First-principles data

Within r²SCAN, Al₂GaN₃ (space group Cc, no. 9) is found to have a switching energy barrier ΔE (upper limit) of 1220 meV atom⁻¹, a polar double-well depth (upper bound) of 169 meV atom⁻¹, an upper limit of the intrinsic coercive field of 492 MV/cm and a nonpolar reference energy per atom above the polar state of 169 meV atom⁻¹. Within r²SCAN, NbInO₄ (space group Pnc2, no. 30) is found to have a switching energy barrier ΔE (upper limit) of 54.7 meV atom⁻¹, a polar double-well depth (upper bound) of 54.7 meV atom⁻¹ and a nonpolar reference energy per atom above the polar state of 54.7 meV atom⁻¹.